We ran PBE0 on fluorine at the oxygen position paired with lanthanum at the aluminum position (F$_{\mathrm{O}}$–La$_{\mathrm{Al}}$) in α-alumina (space group R-3c) (remark: the host may rearrange around F_O–La_Al(+3)) and found that its binding energy (positive if they attract) (F_O(+1) + La_Al(+2) → F_O–La_Al(+3)) is -0.18 eV. We ran HSE06 on boron at the carbon position paired with a vacant carbon site (B$_{\mathrm{C}}$–Va$_{\mathrm{C}}$) in 3C-silicon carbide (space group F-43m) and found that its binding energy (positive if they attract) (B_C(-1) + v_C(+2) → B_C–v_C(+1)) is 1.15 eV, its binding energy (positive if they attract) (B_C(-1) + v_C(+1) → B_C–v_C(0)) is 0.87 eV and its binding energy (positive if they attract) (B_C(-1) + v_C(0) → B_C–v_C(-1)) is 0.64 eV. We ran r2SCAN on carbon at the sulfur position paired with selenium at the sulfur position (C$_{\mathrm{S}}$–Se$_{\mathrm{S}}$) in 2H-molybdenum disulfide (space group P6$_{3}$/mmc) (remark: C_S–Se_S(-2) has its parts in two layers) and found that its binding energy (positive if they attract) (C_S(-2) + Se_S(0) → C_S–Se_S(-2)) is 0.03 eV. We ran PBE0 on a vacancy of O next to interstitial H in MgO (space group Fm-3m) (remark: the atom fills the vacancy) and found that its binding energy (positive if they attract) (v_O(0) + H_i(+1) → v_O–H_i(+1)) is 3.99 eV. When Mg on In's site next to N on O's site in bixbyite In2O3 (space group Ia-3) is calculated with HSE06, the binding energy (positive if they attract) (Fermi level at mid-gap) is 2.24 eV, the binding energy (positive if they attract) (Fermi level at the conduction band's bottom) is -0.80 eV and the binding energy (positive if they attract) (between neutral defects) is 1.39 eV. When carbon at the nitrogen position paired with a vacant nitrogen site (C$_{\mathrm{N}}$–Va$_{\mathrm{N}}$) in zinc-blende boron nitride is calculated with r2SCAN (remark: C_N–v_N can rearrange into a lower defect; v_N can rearrange into a lower defect), the binding energy (positive if they attract) (C_N(0) + v_N(+2) → C_N–v_N(+2)) is 1.63 eV, the binding energy (positive if they attract) (C_N(0) + v_N(+1) → C_N–v_N(+1)) is 1.21 eV, the binding energy (positive if they attract) (C_N(-1) + v_N(+1) → C_N–v_N(0)) is 0.93 eV, the binding energy (positive if they attract) (C_N(-1) + v_N(0) → C_N–v_N(-1)) is 0.30 eV and the binding energy (positive if they attract) (C_N(-1) + v_N(-1) → C_N–v_N(-2)) is -0.27 eV. We ran HSE06 on a vacant oxygen site paired with a vacant titanium site (Va$_{\mathrm{O}}$–Va$_{\mathrm{Ti}}$) in anatase titanium dioxide (space group I4$_{1}$/amd) and found that its binding energy (positive if they attract) (v_O(+2) + v_Ti(-4) → v_O–v_Ti(-2)) is 1.47 eV. We ran HSE06 on carbon at the oxygen position paired with magnesium at the silicon position (C$_{\mathrm{O}}$–Mg$_{\mathrm{Si}}$) in low quartz (silica) (remark: C_O–Mg_Si(+1) may not be converged) and found that its binding energy (positive if they attract) (C_O(+2) + Mg_Si(-1) → C_O–Mg_Si(+1)) is 7.66 eV. When fluorine at the oxygen position paired with sulfur at the oxygen position (F$_{\mathrm{O}}$–S$_{\mathrm{O}}$) in beta-gallium oxide is calculated with PBE0 (remark: the host may rearrange around F_O–S_O(+5); F_O–S_O(+5) may not be converged; S_O(+4) may not be converged; the host may rearrange around S_O(+4)), the binding energy (positive if they attract) (F_O(+1) + S_O(+4) → F_O–S_O(+5)) is -0.98 eV. We ran r2SCAN on silicon at the gallium position paired with a vacant zinc site (Si$_{\mathrm{Ga}}$–Va$_{\mathrm{Zn}}$) in IGZO (space group P2/m) (modeled as an ordered alloy) (remark: the host may rearrange around Si_Ga–v_Zn(+2); a lower state of Si_Ga–v_Zn(+2) may be missing; the host may rearrange around v_Zn(+1); a lower state of v_Zn(+1) may be missing) and found that its binding energy (positive if they attract) (Si_Ga(+1) + v_Zn(+1) → Si_Ga–v_Zn(+2)) is 0.13 eV. We ran r2SCAN on a lattice vacancy paired with interstitial oxygen (Va$_{\mathrm{Si}}$–O$_{\mathrm{i}}$) in silicon and found that its binding energy (positive if they attract) (v_Si(+1) + O_i(0) → v_Si–O_i(+1)) is 1.71 eV, its binding energy (positive if they attract) (v_Si(0) + O_i(0) → v_Si–O_i(0)) is 1.87 eV and its binding energy (positive if they attract) (v_Si(-1) + O_i(0) → v_Si–O_i(-1)) is 1.71 eV. We ran HSE06 on phosphorus at the germanium position paired with a vacant oxygen site (P$_{\mathrm{Ge}}$–Va$_{\mathrm{O}}$) in hexagonal germanium dioxide and found that its binding energy (positive if they attract) (Fermi level at mid-gap) is -1.04 eV. We ran PBE0 on boron at the aluminum position paired with boron at the aluminum position (B$_{\mathrm{Al}}$–B$_{\mathrm{Al}}$) in aluminum nitride and found that its binding energy (positive if they attract) (B_Al(0) + B_Al(+1) → B_Al–B_Al(+1)) is 0.68 eV and its binding energy (positive if they attract) (B_Al(0) + B_Al(0) → B_Al–B_Al(0)) is -0.11 eV. When La on Hf's site next to Ti on Hf's site in HfZrO4 (space group Pc) (an ordered alloy) is calculated with PBE0 (remark: the host may rearrange around La_Hf–Ti_Hf(+1); the host may rearrange around La_Hf(+1)), the binding energy (positive if they attract) (La_Hf(+1) + Ti_Hf(0) → La_Hf–Ti_Hf(+1)) is 0.35 eV. When silicon at the hafnium position paired with interstitial copper (Si$_{\mathrm{Hf}}$–Cu$_{\mathrm{i}}$) in monoclinic hafnium oxide (space group P2$_{1}$/c) is calculated with PBE0 (remark: some electrons of Si_Hf(-2) may be the host's own), the binding energy (positive if they attract) (Si_Hf(-2) + Cu_i(+1) → Si_Hf–Cu_i(-1)) is 2.21 eV. We ran r2SCAN on a substitutional boron dopant paired with a lattice vacancy (B$_{\mathrm{C}}$–Va$_{\mathrm{C}}$) in carbon (space group Fd-3m) and found that its binding energy (positive if they attract) (B_C(-1) + v_C(+2) → B_C–v_C(+1)) is 2.81 eV, its binding energy (positive if they attract) (B_C(-1) + v_C(+1) → B_C–v_C(0)) is 2.21 eV, its binding energy (positive if they attract) (B_C(-1) + v_C(0) → B_C–v_C(-1)) is 1.21 eV and its binding energy (positive if they attract) (B_C(-1) + v_C(-1) → B_C–v_C(-2)) is -0.77 eV.